Calculated properties

| Compound | Space group | Method | Result |
|---|---|---|---|
| PdSi2 | Fm-3m, no. 225 | MS0 | unit-cell volume (12 atoms) 190.8 Å³; volume per atom 15.90 Å³ |
| GaAs | P63/mmc, no. 194 | MACE-MPA-0 (machine-learned potential) | conventional cell volume 78.01 Å³; number of formula units Z 2 |